Crystal, Symmetry, Method, Result
Cs3TlTe4, Immm, r2SCAN+rVV10, field gradient Vzz (Tl) 33.0 ×10²¹ V/m²; field gradient's asymmetry (Tl) 0.06; field gradient Vzz (Te) 78.5 ×10²¹ V/m²; field gradient's asymmetry (Te) 0.11
TaNiZn, "Pmma, No. 51", r²SCAN, field gradient Vzz (Ta) -9.29 ×10²¹ V/m²; field gradient's asymmetry (Ta) 0.75; quadrupole coupling size (Ta) 712 MHz; highest NQR line (Ta) 143 MHz; field gradient Vzz (Ni) 2.02 ×10²¹ V/m²; field gradient's asymmetry (Ni) 0.59